1. Zr2Ir3CuSi4 (P-4m2, tetragonal): optPBE-vdW near-Fermi-level density of states (DOS, window half-width ≈ 0.2 eV) 0.452 states/eV per atom